Simulation summary

Task: estimate the r2SCAN+rVV10 result for C15H7FO2 [P-1].
Answer: field gradient Vzz (F) 27.8 ×10²¹ V/m² and field gradient's asymmetry (F) 0.16